First-principles data

Calculations on strontium nitride fluoride (Sr2NF) (R-3m, rhombohedral) with DFT-r2SCAN yield a dimensionless Fröhlich coupling strength for electrons of 1.96, a binding energy of the electron polaron of 95 meV, an electron polaron effective mass of 0.55 m₀ and a ⟨ħω_LO⟩ of 47 meV.